Calculated properties

barium neptunium plutonium oxide (Ba3NpPu2O9) in P-3m1, no. 164 / r2SCAN+U / net magnetic moment μ 0.0 μB per atom
Mg2VI6 in P-31m / rev-vdW-DF2 / net magnetic moment μ 0.3 μB per atom
MgZn2P2 in P-3m1, temperature: 300 / DFT (r2SCAN) / max. principal κL (300 K, BTE, r2SCAN) 3.81 W m-1 K-1 / Tr(κL)/3 of the isotopically pure material at 300 K (BTE, r2SCAN functional) 3.46 W m-1 K-1 / Γ_4ph/Γ_total of heat-carrying phonons at 300 K (r2SCAN, BTE) 10.0 % / phonon mean free path at 50% cumulative lattice thermal conductivity at 300 K (BTE, r2SCAN) 19.8 nm / lattice thermal conductivity κa at 300 K from r2SCAN BTE calculations 3.81 W m-1 K-1 / κL along b at 300 K (r2SCAN, phonon BTE) 3.81 W m-1 K-1
BaGeTeO6 in P312, no. 149 / DFT (r2SCAN) / rigidity modulus 49.5 GPa / Young's modulus 129 GPa / Poisson ratio 0.30 / ρ 5.44 g cm⁻³ / incompressibility K 100 GPa / AU 1.3
magnesium gold fluoride (MgAuF5) in P-1, no. 2 / DFT (r2SCAN) / net magnetic moment μ 0.0 μB per atom
YSe2F in P2_1/c, no. 14 / r2SCAN+rVV10 / ρ 5.53 g cm⁻³ / E_hull (compound itself excluded from the hull) 47 meV per atom / cohesive energy of the solid 5.05 eV atom⁻¹
La-Pt-Au compound La6PtAu5 in Immm, no. 71 / DFT (r2SCAN) / ρ × λ (worst axis) 15.9 ×10⁻¹⁶ Ω m²
layered perovskite Ca3Ti2O7(100) with an α-Ta(100) overlayer / r2SCAN+rVV10 (remark: this method failed a lab check: work of separation) / separation work 1.97 J/m2
Sb4Se3S3 in Pmc2_1, no. 26, conduction electrons / HSE06 + spin-orbit coupling / absolute Seebeck coefficient S(T = 300 K) at doping level N = 1e+18 cm⁻³ -494 μV/K / absolute Seebeck coefficient S(T = 300 K) at doping level N = 1e+19 cm⁻³ -301 μV/K / absolute Seebeck coefficient S(T = 300 K) at doping level N = 1e+20 cm⁻³ -130 μV/K / absolute Seebeck coefficient S(T = 300 K) at doping level N = 1e+21 cm⁻³ -10 μV/K
Cr-Fe-Rh compound CrFe2Rh2 in C2/c, no. 15 / DFT (r2SCAN) / EFG Vzz (Rh) 4.11 ×10²¹ V/m² / Rh-site field-gradient asymmetry parameter 0.94
LiY(CN2)2 in Pbcn, no. 60, p-type carriers / r2SCAN + spin-orbit coupling / absolute Seebeck coefficient S(T = 900 K) at doping level N = 1e+18 cm⁻³ 797 μV/K / absolute Seebeck coefficient S(T = 900 K) at doping level N = 1e+19 cm⁻³ 599 μV/K / absolute Seebeck coefficient S(T = 900 K) at doping level N = 1e+20 cm⁻³ 401 μV/K / absolute Seebeck coefficient S(T = 900 K) at doping level N = 1e+21 cm⁻³ 212 μV/K
HfSbSe4 in C2/m, no. 12 / r2SCAN+rVV10 / calculated VBM–CBM gap 0.0 eV
A15 trivanadium silicide / DFT (LDA) / D(E) averaged from about 0.2 eV below to about 0.2 eV above EF 1.563 states/eV per atom
Pd-Pt-Cu compound Pd2PtCu6 in C2/m, no. 12 / DFT (r2SCAN) / K0 179 GPa
sodium tin phosphide (NaSnP) in P6_3mc, no. 186 / r2SCAN+rVV10 / K0 36 GPa
Mo-Mn-Co compound MoMnCo6 in Pmm2, no. 25 / DFT (r2SCAN) / EFG Vzz (Mo) 1.96 ×10²¹ V/m² / Mo-site field-gradient asymmetry parameter 0.12 / absolute value of the nuclear quadrupole coupling constant of molybdenum 1.04 MHz / highest zero-field quadrupole resonance frequency of the Mo nuclei 0.312 MHz / EFG Vzz (Mn) 1.46 ×10²¹ V/m² / Mn-site field-gradient asymmetry parameter 0.39
AlHCl in I4/mmm, no. 139 / DFT (r2SCAN) / volume per atom 27 Å³ per atom
Ga2TeS2 in I4_1md, no. 109, fluorine-for-sulfur substitution / r2SCAN+rVV10 with HSE06 band edges / zero-phonon line energy E_ZPL for capture of an electron by the defect with charge 0 1.86 eV / reorganization energy for electron capture by the q = 0 defect 1.34 eV
barium strontium hafnium oxide (Ba3SrHf4O12) in I4/mmm, no. 139, neutral oxygen-site vacancy / DFT (r2SCAN) / change in net magnetic moment per vacancy 0.00 μ_B
Sc-Ni-Pt compound Sc4Ni3Pt in R-3m, no. 166 / DFT (r2SCAN) / position of the reflectivity dip 490 nm / reflectance at the dip 32 %
Fe6CoNi2Pd3 in C2/m / DFT (PBEsol) / energy of mixing ΔE_mix (reference states: Fe2NiPd and Fe2CoPd, both in space group Cmmm) -0.230 meV per atom / Poisson's ratio (Voigt–Reuss–Hill average) 0.305 / longitudinal acoustic velocity (polycrystalline average) 5.890 km s⁻¹ / transverse acoustic velocity vT in polycrystalline form 3.119 km s⁻¹ / elastic Debye temperature θD 452.7 K
Ba3STe2 in P-3m1, no. 164 / mTASK / orientationally averaged effective hole mass (harmonic average) 0.628 m_0
a-Sb–Se–S (38 at.% Sb, 57 at.% Se and 5 at.% S) / r2SCAN+rVV10 (remark: a learned potential made the glass; this method failed its lab check; its conductivities tend to be low) / thermal conductivity at 600 K from Allen-Feldman theory 0.182 W m-1 K-1
K2ZrTaS6 in Fm-3m / MACE-MPA-0 (machine-learned potential) / volume per atom 25 Å³ per atom